formula; space group; experimental value; method; result
cubic AsPtY; F-43m, no. 216; -; r2SCAN; "density 9.28 g/cm³; energy above competing phases 363 meV/atom; cohesive energy 5.24 eV/atom; states at Fermi level 0.04 per eV per atom"
tetragonal Co2FeP2Ti; I-42d, no. 122; -; r2SCAN; "density 6.03 g/cm³; energy above competing phases 177 meV/atom; cohesive energy 4.87 eV/atom; states at Fermi level 0.24 per eV per atom"
tetragonal NbO4V; I4_1md, no. 109; -; PBE; "density 5.17 g/cm³; energy above competing phases 12 meV/atom; cohesive energy 6.64 eV/atom; states at Fermi level 0.42 per eV per atom"
NaPCO; R3m; -; PBEsol; "density 1.641 g/cm³; mean distance from the P site to its first shell of neighbours 1.594 Å"
orthorhombic CoHO2; Fdd2, no. 43; CoHO2 (NaHF2 type, R-3m): density = 4.92 g/cm³ (X-ray density, X-ray powder diffraction); r²SCAN+rVV10; "density 5.66 g/cm³; energy above competing phases -22 meV/atom; cohesive energy 4.54 eV/atom"
cubic Nb2TaW; F-43m, no. 216; -; PBEsol; "density 13.47 g/cm³; mean distance to the nearest neighbour 2.804 Å; lattice constant a 6.475 Å; mean distance from the Nb site to its 8 nearest neighbours 2.804 Å"
monoclinic Br3OW; C2/m, no. 12; Br3OW (phase not stated): density = 5.87 g/cm³; r2SCAN; "density 5.41 g/cm³; energy above competing phases -9 meV/atom; cohesive energy 4.05 eV/atom"
hexagonal SSeTa; P6_3mc, no. 186; -; vdW-DF3-opt2; "density 7.99 g/cm³; energy above competing phases 1 meV/atom; states at Fermi level 0.84 per eV per atom"